Simulation summary

Compound; Symmetry; Functional; Result
LaNaO₂; R-3m; DFT-PBEsol; "lowest optical phonon at the zone centre (negative if imaginary) 102.5 cm⁻¹; mean linear thermal expansion coefficient at 300 K 19.24 10⁻⁶/K; thermal expansion coefficient across the c axis at 300 K 10.79 10⁻⁶/K; thermal expansion coefficient along the c axis at 300 K 36.14 10⁻⁶/K; mean Grüneisen parameter at 300 K 1.534; heat capacity at constant pressure at 300 K 91.28 J/(mol K)"
Ta₂PbO₆; P-31m; PET-OMAD-S (machine-learned potential); "lowest optical phonon at the zone centre (negative if imaginary) 44.47 cm⁻¹; mean linear thermal expansion coefficient at 300 K 7.492 10⁻⁶/K; mean Grüneisen parameter at 300 K 0.831; heat capacity at constant pressure at 300 K 176.85 J/(mol K); entropy at 298.15 K 224.91 J/(mol K)"